We ran r2SCAN meta-GGA on the F_O–F_O center in bixbyite scandium oxide and found that its E(d = 3.64 Å) − E(nearest pair) for q = +2 (lowest found) is 0.01 eV, its E(d = 3.99 Å) − E(nearest pair) for q = +2 (lowest found) is 0.16 eV, its E(d = 4.2 Å) − E(nearest pair) for q = +2 (lowest found) is 0.15 eV, its E(d = 4.24 Å) − E(nearest pair) for q = +2 (lowest found) is 0.22 eV, its E(d = 4.34 Å) − E(nearest pair) for q = +2 (lowest found) is -0.05 eV and its E(d = 4.48 Å) − E(nearest pair) for q = +2 (lowest found) is -0.08 eV.

When the Ga_Sn–Sb_Sn center in tetragonal rutile tin dioxide is calculated with r2SCAN meta-GGA, the E(d = 4.76 Å) − E(nearest pair) for q = 0 (lowest found) is 0.17 eV.

We ran r2SCAN meta-GGA on Ca on Y's site next to Ge on Y's site in cubic Y2O3 [Ia-3] and found that its E(d = 5.31 Å) − E(nearest pair) for q = 0 (lowest found) is 0.21 eV and its E(d = 5.35 Å) − E(nearest pair) for q = 0 (lowest found) is 0.23 eV.